intermetallic NaAlSn2 in C2221 by PBE → calculated least direct gap 0.64 eV
thallium bismuth gallium telluride (Tl2BiGaTe4) in I-42m by HSE06 → calculated least direct gap 1.15 eV